According to r²SCAN with HSE06's shift, ZrO2–TiO2–Bi2O3 glass (63.7 mol% ZrO2, 24.6 mol% TiO2, 11.7 mol% Bi2O3) (remark: a learned potential made the glass) has a theoretical optical band gap (Tauc) of 3.902 eV and a refractive index at 633 nm of 2.321. According to r²SCAN with HSE06's shift, B2O3–SiO2–ZrO2 glass (43.9 mol% B2O3, 40.3 mol% SiO2, 15.8 mol% ZrO2) (remark: a learned potential made the glass) has a theoretical optical band gap (Tauc) of 6.119 eV and a refractive index at 633 nm of 1.546. According to r²SCAN with HSE06's shift, Al2O3-SiO2-ZrO2 glass (molar ratio 61.3:30.6:8.1) (remark: a learned potential made the glass) has a theoretical optical band gap (Tauc) of 5.533 eV and a refractive index at 633 nm of 1.684. At the r²SCAN with HSE06's shift level, Se45Si22Ge19S14 glass (remark: a learned potential made the glass; this method failed a lab check: Tauc gap, between like materials) shows a theoretical optical band gap (Tauc) of 1.991 eV. According to r²SCAN with HSE06's shift, Si0.57Al0.43O0.89N0.6 glass (remark: a learned potential made the glass) has a theoretical optical band gap (Tauc) of 5.199 eV and a refractive index at 633 nm of 1.761. According to r²SCAN with HSE06's shift, amorphous Hf53Zr34Ti13 oxide (remark: a learned potential made the glass) has a theoretical optical band gap (Tauc) of 4.519 eV and a refractive index at 633 nm of 2.157. At the r²SCAN with HSE06's shift level, HfO2–Al2O3 glass (78 mol% HfO2, 22 mol% Al2O3) (remark: a learned potential made the glass) shows a theoretical optical band gap (Tauc) of 5.596 eV and a refractive index at 633 nm of 1.970. At the r²SCAN with HSE06's shift level, Se51As22Ge21S6 glass (remark: a learned potential made the glass; this method failed a lab check: Tauc gap, between like materials) shows a theoretical optical band gap (Tauc) of 1.596 eV. At the r²SCAN with HSE06's shift level, ZnO–SiO2–SnO2–WO3 glass (47 mol% ZnO, 21 mol% SiO2, 17 mol% SnO2, 15 mol% WO3) (remark: a learned potential made the glass) shows a theoretical optical band gap (Tauc) of 3.964 eV and a refractive index at 633 nm of 1.901. At the r²SCAN with HSE06's shift level, SiO2-K2O glass (molar ratio 93:7) (remark: a learned potential made the glass) shows a theoretical optical band gap (Tauc) of 7.108 eV and a refractive index at 633 nm of 1.464. According to r²SCAN with HSE06's shift, amorphous Si68B20Zr12 oxide (remark: a learned potential made the glass) has a theoretical optical band gap (Tauc) of 6.184 eV and a refractive index at 633 nm of 1.512. At the r²SCAN with HSE06's shift level, HfO2–MgO–Lu2O3 glass (72.2 mol% HfO2, 24.7 mol% MgO, 3.1 mol% Lu2O3) (remark: a learned potential made the glass) shows a theoretical optical band gap (Tauc) of 5.419 eV and a refractive index at 633 nm of 2.018. According to r²SCAN with HSE06's shift, amorphous Sb22As20S32Se26 (remark: a learned potential made the glass; this method failed a lab check: Tauc gap, between like materials) has a theoretical optical band gap (Tauc) of 1.598 eV. According to r²SCAN with HSE06's shift, Ta2O5–SiO2–TiO2–Ga2O3 glass (36.2 mol% Ta2O5, 44 mol% SiO2, 14.2 mol% TiO2, 5.7 mol% Ga2O3) (remark: a learned potential made the glass) has a theoretical optical band gap (Tauc) of 4.609 eV and a refractive index at 633 nm of 1.914. At the r²SCAN with HSE06's shift level, amorphous Ti65Nb35 oxide (remark: a learned potential made the glass) shows a theoretical optical band gap (Tauc) of 4.034 eV and a refractive index at 633 nm of 2.369. According to r²SCAN with HSE06's shift, TiO2-ZrO2 glass (molar ratio 69:31) (remark: a learned potential made the glass) has a theoretical optical band gap (Tauc) of 4.11 eV and a refractive index at 633 nm of 2.342. According to r²SCAN with HSE06's shift, Si0.69Al0.31O0.98N0.58 glass (remark: a learned potential made the glass) has a theoretical optical band gap (Tauc) of 5.314 eV and a refractive index at 633 nm of 1.748. According to r²SCAN with HSE06's shift, GeO2–TiO2–Nb2O5 glass (43.8 mol% GeO2, 37.9 mol% TiO2, 18.3 mol% Nb2O5) (remark: a learned potential made the glass) has a theoretical optical band gap (Tauc) of 4.432 eV and a refractive index at 633 nm of 2.014.